Simulation summary

When C3Fe2Sc2 (space group C2/m, No. 12) is calculated with r2SCAN, the NN Fe–C separation is 1.83 Å and the NN Sc–C separation is 2.24 Å.
We ran r2SCAN+U+rVV10 on Br5CdMnRb (space group C2/c, No. 15) and found that its E_hull is 60 meV atom⁻¹ and its calculated density is 4.12 g/cc.
When Cs3Rb3Bi2 (space group P3m1) is calculated with r2SCAN+rVV10 shifted to the HSE06 gap, the calculated onset energy in excess of the band gap Eg is 0.34 eV, the optical absorption edge at 10 μm⁻¹ (direct transitions only) is 1.55 eV, the direct-transition absorption coefficient α(589 nm) is 22 per μm and the theoretical maximum power conversion efficiency of a 0.5 μm thick solar cell from direct absorption is 5.7 %.
When ScInSi2O7 (space group Imma) is calculated with HSE06+BSE, the ground-state direct-exciton binding energy is 0.571 eV and the n(589 nm) with excitonic effects is 2.045.
When N4NbTi3 (space group Pm-3m, No. 221) is calculated with r2SCAN, the mean imaginary part of the interband dielectric function from 800 to 2500 nm is 11.
We ran r2SCAN+rVV10 on C11H13NO2 (space group C2, No. 5) and found that its E_hull is 185 meV atom⁻¹, its cohesive energy of the solid is 4.83 eV atom⁻¹ and its calculated density is 1.42 g/cc.
We ran HSE06 + SOC on holes in AlSbO4 (space group Cmmm) and found that its absolute Seebeck coefficient S(T = 300 K) at doping level N = 1e+18 cm⁻³ is 528 μV K⁻¹, its absolute Seebeck coefficient S(T = 300 K) at doping level N = 1e+19 cm⁻³ is 332 μV K⁻¹, its absolute Seebeck coefficient S(T = 300 K) at doping level N = 1e+20 cm⁻³ is 152 μV K⁻¹ and its absolute Seebeck coefficient S(T = 300 K) at doping level N = 1e+21 cm⁻³ is 43 μV K⁻¹.
We ran r2SCAN+rVV10 on P21/m Ir4Si5(001) on Fm-3m PbSe(100) and found that its minimum distance across the interface d_min is 2.45 Å.
We ran r2SCAN on Ag2Ba2CoO2Se2(001) surface (space group I4/mmm, No. 139) (terminated by half a plane of Ag, with Se beneath) and found that its mean of the two principal surface stresses (tension positive) is 0.3 N/m.
We ran r2SCAN on Ca2RhPt3Ga4 (space group P-4m2) and found that its resistivity × MFP, worst axis is 24.6 ×10⁻¹⁶ Ω m².
When Co8HfZr3 (space group R3m, No. 160) is calculated with r2SCAN + SOC, the m_orb(Hf) for M ∥ c is -0.017 Bohr magnetons.
When a SrCl2(111) (Fm-3m)/HfO2(001) (P4_2/nmc) junction is calculated with r2SCAN+rVV10 with HSE06 band edges, the Ev(film) - Ev(substrate) is 0.590 eV and the Ec(film) - Ec(substrate) is 0.933 eV.
When Sr7NiGa16Te16Se16 (space group P2) is calculated with HSEsol, the atomic volume is 28.9 Å³/atom.
When Mn2STe (space group Pmn2_1, No. 31) is calculated with r2SCAN+rVV10, with HSE06's ε∞, the largest g33 over all crystal orientations is 114.2 mV m/N, the maximum electromechanical coupling coefficient k_t² is 2.8 %, the k²_max (thickness-shear mode) is 1.9 % and the (e31,f²/ε)_max is 0.5 GPa.
When GeTi (space group P2_13, No. 198) is calculated with rMS-RPBEl (remark: doubtful: it includes the strain energy of another functional's geometry), the E_f is -0.51 eV atom⁻¹.
When RhSn2 (space group I4/mcm, No. 140) is calculated with r2SCAN, the high-frequency edge of the phonon DOS is 228 1/cm, the arithmetic mean of the phonon frequencies is 120 1/cm, the Debye temperature from the first moment of the phonon density of states is 231 K, the widest phononic band gap is 0 1/cm, the zero-point energy is 22.4 meV atom⁻¹ and the specific heat cv at 298 K is 0.213 kJ/(kg K).
We ran r2SCAN+rVV10 on RbSmSe2(0001) (R-3m) on a BN(0001) (P6_3/mmc) substrate and found that its work per unit area to separate the interface into two free surfaces is 0.18 J m⁻², its minimum distance across the interface d_min is 3.32 Å and its interface dipole potential step ΔV is -0.06 eV.
We ran r2SCAN on Al2AuTc (space group P4/mmm, No. 123) and found that its imaginary dielectric function ε2 (interband only) at 0.5 eV is 15, its imaginary dielectric function ε2 (interband only) at 0.75 eV is 13, its imaginary dielectric function ε2 (interband only) at 1 eV is 12, its imaginary dielectric function ε2 (interband only) at 1.25 eV is 10, its imaginary dielectric function ε2 (interband only) at 1.5 eV is 14 and its imaginary dielectric function ε2 (interband only) at 2 eV is 17.
When CdTe (space group P42/mnm) (+2.25% shear strain between [001] and [110]) is calculated with MVS, the calculated Eg is 2.41 eV. In the lab, unstrained CdTe (β, F-43m) shows a band gap of 1.44 eV (300 K).
When PoS2 (space group P-3m1, No. 164) is calculated with HSE06+D3, the E_f is -0.02 eV atom⁻¹.
We ran HSE06 on BaNi(PO4)2 (space group C2/m) and found that its calculated direct band gap is 2.40 eV and its calculated electronic band gap Eg with SOC included is 2.15 eV.
We ran r2SCAN+rVV10 on AgAl2CuTe4 (space group I-4, No. 82) (for T = 600 K) and found that its third-order anharmonic force in classically sampled thermal configurations as a percent of the harmonic force is 30, its percentage contribution of four-phonon processes to the scattering of heat-carrying phonons is 32 and its off-diagonal contribution to lattice thermal conductivity in percent is 7.
When Co4Ni4Ti (space group I4/mmm, No. 139) is calculated with SevenNet-0 (machine-learned potential), the bulk modulus K is 149 GPa.
When Si3BP5 (space group P-3m1) is calculated with r2SCAN+rVV10, the calculated density is 2.53 g/cc, the energy relative to competing phases is 84 meV atom⁻¹, the cohesive energy of the solid is 4.44 eV atom⁻¹ and the DOS(EF) is 0.06 per eV per atom.